Calculated properties

compound & space group & theory & remark & result \\
\hline
In2TiNb12O33 & Cmmm & r²SCAN & - & cell volume V 1435 Å³; number of formula units Z 2 \\
tetragonal TaRu$_{2}$Al$_{3}$ & P4mm & MACE-MPA-0 (machine-learned potential) & - & cell volume V (6 atoms) 87.84 Å³ \\
RbK5As2 & P3m1 & r2SCAN+rVV10 & - & cell volume V 297.6 Å³; number of formula units Z 1 \\
rhombohedral NaTiNBr & R3m & MACE-MPA-0 (machine-learned potential) & - & cell volume V (hexagonal axes, 12 atoms) 200.0 Å³ \\
cubic dimagnesium stannide & - & r²SCAN & - & cell volume V 307.6 Å³; number of atoms in the cell 12 \\
monoclinic Ga$_{6}$N$_{3}$P$_{2}$As & Pm & GGA-PBEsol & - & cell volume V (Z = 1) 187.0 Å³ \\
SnGeSb4Te8 & P2/m & PET-OMat-S (machine-learned potential) & - & cell volume V 431.6 Å³; number of formula units Z 1; volume per atom 30.83 Å³ \\
InGaSSe & R3m & PET-OMAD-S+D3(BJ) (machine-learned potential) & - & cell volume V (hexagonal axes, 12 atoms) 284.0 Å³; volume per atom 23.67 Å³ \\
orthorhombic Cs$_{2}$Ag$_{2}$HfSe$_{4}$ & C222 & SCAN & - & cell volume V 568.8 Å³; number of formula units Z 2 \\
NbRhSb & F-43m & r2SCAN+rVV10 & - & cell volume V (12 atoms) 235.2 Å³; volume per atom 19.60 Å³ \\
trigonal IrCuAl$_{3}$ & P3m1 & GGA-PBE & - & cell volume V 78.27 Å³; number of formula units Z 1; volume per atom 15.65 Å³ \\
hexagonal BaZrNi$_{10}$ & P6/mmm & CHGNet 0.3.0 (machine-learned potential) & - & cell volume V 166.9 Å³; number of atoms in the cell 12 \\
CsBa2Al2F11 & I4/mmm & r²SCAN & - & cell volume V 521.0 Å³; number of formula units Z 2 \\
2MC-Sb$_{5}$O$_{7}$I & - & BLYP & it relaxed far from the starting structure & cell volume V (52 atoms) 1306 Å³ \\
AcKSe2 & R-3m & TM & - & cell volume V (hexagonal axes, 12 atoms) 403.7 Å³; volume per atom 33.64 Å³ \\
trigonal Cs$_{4}$Hf$_{5}$O$_{12}$ & P$\bar{3}$m1 & r2SCAN+rVV10 & - & cell volume V (21 atoms) 350.5 Å³ \\